Calculated properties

1. Ga₂SiO₄F₂ (Pnma), at 600 kelvin: DFT-r2SCAN lattice contribution to the thermal conductivity 5.7 W/m·K, kL (no isotope scattering) 5.7 W/m·K, lattice thermal conductivity κL for 100 nm grains 3.9 W/m·K, lattice thermal diffusivity 1.6 mm²/s, CV 3.61 MJ/(m³ K), heat-capacity-weighted phonon–phonon linewidth in per cent of frequency 3.1
2. chalcopyrite lithium aluminum telluride, at 300 kelvin: r2SCAN+rVV10 lattice contribution to the thermal conductivity 6.3 W/m·K, kL (no isotope scattering) 6.6 W/m·K, lattice thermal conductivity κL for 100 nm grains 3.3 W/m·K, lattice thermal diffusivity 4.9 mm²/s, CV 1.27 MJ/(m³ K), heat-capacity-weighted phonon–phonon linewidth in per cent of frequency 1.0
3. RbSmTe₂ (R3̄m), at 300 kelvin: r2SCAN+rVV10 a-axis lattice thermal conductivity 2.9 W/m·K, LTC along the b-axis 2.9 W/m·K, LTC along the c-axis 2.0 W/m·K
4. Ca₃Mn₂Si₄O₁₄ (C2/c), at 600 kelvin: r2SCAN+U a-axis lattice thermal conductivity 1.5 W/m·K, LTC along the b-axis 1.7 W/m·K, LTC along the c-axis 1.2 W/m·K
5. CaCoFeF₆ (P4₂nm), at 300 kelvin: r2SCAN+U lattice contribution to the thermal conductivity 3.3 W/m·K, kL (no isotope scattering) 3.4 W/m·K, lattice thermal conductivity κL for 100 nm grains 2.9 W/m·K, lattice thermal diffusivity 1.2 mm²/s, CV 2.73 MJ/(m³ K), heat-capacity-weighted phonon–phonon linewidth in per cent of frequency 4.5
6. BaErCuSe₃ (Cmcm), at 600 kelvin: r2SCAN+rVV10 a-axis lattice thermal conductivity 1.7 W/m·K, LTC along the b-axis 0.82 W/m·K, LTC along the c-axis 0.95 W/m·K
7. PbTi2O6 (C2/m), at 300 K: DFT-r2SCAN a-axis lattice thermal conductivity 4.9 W/m·K, LTC along the b-axis 7.2 W/m·K, LTC along the c-axis 5.2 W/m·K
8. orpiment (arsenic trisulfide), at 300 kelvin: r2SCAN+rVV10 lattice contribution to the thermal conductivity 3.4 W/m·K, kL (no isotope scattering) 3.4 W/m·K, lattice thermal conductivity κL for 100 nm grains 2.5 W/m·K, lattice thermal diffusivity 2.2 mm²/s, CV 1.58 MJ/(m³ K), heat-capacity-weighted phonon–phonon linewidth in per cent of frequency 1.2 [observed: As2S3 (amorphous): thermal conductivity 0.16 W/(m K) (283 K)]
9. chalcopyrite ZnSiSb₂, at 600 kelvin: r2SCAN+rVV10 a-axis lattice thermal conductivity 9.4 W/m·K, LTC along the b-axis 9.4 W/m·K, LTC along the c-axis 8.9 W/m·K
10. MnO₂ (manganese dioxide) (Fd3̄m), at 300 kelvin: r2SCAN+U lattice contribution to the thermal conductivity 49 W/m·K, kL (no isotope scattering) 49 W/m·K, lattice thermal conductivity κL for 100 nm grains 22 W/m·K, lattice thermal diffusivity 19 mm²/s, CV 2.59 MJ/(m³ K), heat-capacity-weighted phonon–phonon linewidth in per cent of frequency 0.36 [observed: MnO2 (phase not stated): thermal conductivity 7.234 W/(m K) (298 K)]
11. ZnFeGaO4 (Imma), at 600 K: r2SCAN+U lattice contribution to the thermal conductivity 9.1 W/m·K, kL (no isotope scattering) 9.2 W/m·K, lattice thermal conductivity κL for 100 nm grains 5.4 W/m·K, lattice thermal diffusivity 2.5 mm²/s, CV 3.65 MJ/(m³ K), heat-capacity-weighted phonon–phonon linewidth in per cent of frequency 3.9
12. Na₄FeO₃ (Cc), at 300 kelvin: r2SCAN+U a-axis lattice thermal conductivity 1.8 W/m·K, LTC along the b-axis 1.9 W/m·K, LTC along the c-axis 1.8 W/m·K
13. Mg₂AsN₃ (Cmc2₁), at 600 kelvin: DFT-r2SCAN a-axis lattice thermal conductivity 17 W/m·K, LTC along the b-axis 18 W/m·K, LTC along the c-axis 22 W/m·K
14. ordered Mg₀.₇₅Cd₀.₂₅O (Pmn2₁), at 600 kelvin: DFT-r2SCAN a-axis lattice thermal conductivity 9.3 W/m·K, LTC along the b-axis 8.4 W/m·K, LTC along the c-axis 11 W/m·K
15. LT-magnesium nickel hydride, at 300 kelvin: DFT-r2SCAN a-axis lattice thermal conductivity 2.5 W/m·K, LTC along the b-axis 3.2 W/m·K, LTC along the c-axis 3.9 W/m·K
16. Li₃GdP₂ (P3̄m1), at 300 kelvin: DFT-r2SCAN a-axis lattice thermal conductivity 4.3 W/m·K, LTC along the b-axis 4.3 W/m·K, LTC along the c-axis 3.8 W/m·K
17. Fe(SeO₄)F (C2/c), at 600 kelvin: r2SCAN+U a-axis lattice thermal conductivity 2.5 W/m·K, LTC along the b-axis 1.2 W/m·K, LTC along the c-axis 2.3 W/m·K
18. LiGeTaO5 (P21/c), at 600 K: DFT-r2SCAN lattice contribution to the thermal conductivity 3.3 W/m·K, kL (no isotope scattering) 3.3 W/m·K, lattice thermal conductivity κL for 100 nm grains 2.8 W/m·K, lattice thermal diffusivity 1.1 mm²/s, CV 3.00 MJ/(m³ K), heat-capacity-weighted phonon–phonon linewidth in per cent of frequency 7.6
19. Y₂Se₂S (Immm), at 600 kelvin: r2SCAN+rVV10 a-axis lattice thermal conductivity 5.1 W/m·K, LTC along the b-axis 4.5 W/m·K, LTC along the c-axis 2.1 W/m·K
20. In2VTe4 (P-3m1), at 600 K: r2SCAN+rVV10 lattice contribution to the thermal conductivity 2.6 W/m·K, kL (no isotope scattering) 2.7 W/m·K, lattice thermal conductivity κL for 100 nm grains 1.8 W/m·K, lattice thermal diffusivity 2.1 mm²/s, CV 1.25 MJ/(m³ K), heat-capacity-weighted phonon–phonon linewidth in per cent of frequency 2.6
21. GaIrS₃ (P2₁/m), at 600 kelvin: r2SCAN+rVV10 lattice contribution to the thermal conductivity 7.3 W/m·K, kL (no isotope scattering) 7.3 W/m·K, lattice thermal conductivity κL for 100 nm grains 4.5 W/m·K, lattice thermal diffusivity 3.6 mm²/s, CV 2.00 MJ/(m³ K), heat-capacity-weighted phonon–phonon linewidth in per cent of frequency 2.4
22. Zn₂OS (I4̄2d), at 300 kelvin: DFT-r2SCAN a-axis lattice thermal conductivity 20 W/m·K, LTC along the b-axis 20 W/m·K, LTC along the c-axis 22 W/m·K
23. YCrS₃ (Pnma), at 600 kelvin: DFT-r2SCAN lattice contribution to the thermal conductivity 1.5 W/m·K, kL (no isotope scattering) 1.5 W/m·K, lattice thermal conductivity κL for 100 nm grains 1.4 W/m·K, lattice thermal diffusivity 0.72 mm²/s, CV 2.12 MJ/(m³ K), heat-capacity-weighted phonon–phonon linewidth in per cent of frequency 3.8
24. CaLa₂B₁₀O₁₉ (lanthanum calcium borate) (C2), at 300 kelvin: DFT-r2SCAN lattice contribution to the thermal conductivity 4.8 W/m·K, kL (no isotope scattering) 4.8 W/m·K, lattice thermal conductivity κL for 100 nm grains 3.2 W/m·K, lattice thermal diffusivity 2.2 mm²/s, CV 2.15 MJ/(m³ K), heat-capacity-weighted phonon–phonon linewidth in per cent of frequency 1.1